Calculated properties

DFT (PBEsol) gives NbRhNi (space group P6₃/mmc, No. 194) a wavenumber of the lowest-lying optical phonon at the Brillouin zone centre (negative if imaginary) of 97.49 cm-1.